Calculated properties

According to r²SCAN+rVV10 and r²SCAN, NO3Br (P2_12_12_1) has a wavenumber ν̃ of the most intense IR line of 1183 cm^-1, an integrated molar absorption coefficient of the strongest IR band of 1982 km/mol, an IR intensity summed over all modes of 4433 km/mol and a max. polar LO freq. of 1607 cm^-1.

According to r2SCAN meta-GGA, half-Heusler HfIrSb (F-43m) has a wavenumber ν̃ of the most intense IR line of 175 cm^-1, an integrated molar absorption coefficient of the strongest IR band of 447 km/mol, an IR intensity summed over all modes of 631 km/mol and a max. polar LO freq. of 204 cm^-1.

According to r2SCAN meta-GGA, V4YLa3O16 (C222) has a wavenumber ν̃ of the most intense IR line of 777 cm^-1, an integrated molar absorption coefficient of the strongest IR band of 5662 km/mol, an IR intensity summed over all modes of 23961 km/mol and a max. polar LO freq. of 947 cm^-1.

At the r2SCAN meta-GGA level, SnIn2TeO8 (Cmmm) shows a wavenumber ν̃ of the most intense IR line of 438 cm^-1, an integrated molar absorption coefficient of the strongest IR band of 2691 km/mol, an IR intensity summed over all modes of 8520 km/mol and a max. polar LO freq. of 798 cm^-1.

At the r2SCAN meta-GGA level, RbAg3CdC6N6 (P312) shows a wavenumber ν̃ of the most intense IR line of 2209 cm^-1, an integrated molar absorption coefficient of the strongest IR band of 735 km/mol, an IR intensity summed over all modes of 2035 km/mol and a max. polar LO freq. of 2218 cm^-1.

According to r²SCAN+rVV10 and r²SCAN, LiMnO4·3H2O (P63mc) has a wavenumber ν̃ of the most intense IR line of 3637 cm^-1, an integrated molar absorption coefficient of the strongest IR band of 4591 km/mol, an IR intensity summed over all modes of 10208 km/mol and a max. polar LO freq. of 3679 cm^-1.

According to r2SCAN meta-GGA, Sr3BiRhO6 (R-3c) has a wavenumber ν̃ of the most intense IR line of 451 cm^-1, an integrated molar absorption coefficient of the strongest IR band of 1632 km/mol, an IR intensity summed over all modes of 7361 km/mol and a max. polar LO freq. of 560 cm^-1.

According to r2SCAN meta-GGA, PdBaF6 (R-3) has a wavenumber ν̃ of the most intense IR line of 582 cm^-1, an integrated molar absorption coefficient of the strongest IR band of 729 km/mol, an IR intensity summed over all modes of 1525 km/mol and a max. polar LO freq. of 652 cm^-1.

At the r²SCAN+rVV10 and r²SCAN level, Ga2SrTe4 (I422) shows a wavenumber ν̃ of the most intense IR line of 183 cm^-1, an integrated molar absorption coefficient of the strongest IR band of 579 km/mol, an IR intensity summed over all modes of 1327 km/mol and a max. polar LO freq. of 221 cm^-1.

At the r2SCAN meta-GGA level, Zn2SrF6 (C2/m) shows a wavenumber ν̃ of the most intense IR line of 270 cm^-1, an integrated molar absorption coefficient of the strongest IR band of 421 km/mol, an IR intensity summed over all modes of 1910 km/mol and a max. polar LO freq. of 487 cm^-1.

According to PBEsol+U, FeBaF4 (Cmc2_1) has a wavenumber ν̃ of the most intense IR line of 209 cm^-1, an integrated molar absorption coefficient of the strongest IR band of 303 km/mol, an IR intensity summed over all modes of 1426 km/mol and a max. polar LO freq. of 501 cm^-1.

At the r²SCAN+U and HSE06 level, CrFe3Zn2O8 (R-3m) shows a wavenumber ν̃ of the most intense IR line of 369 cm^-1, an integrated molar absorption coefficient of the strongest IR band of 2396 km/mol, an IR intensity summed over all modes of 10345 km/mol and a max. polar LO freq. of 661 cm^-1.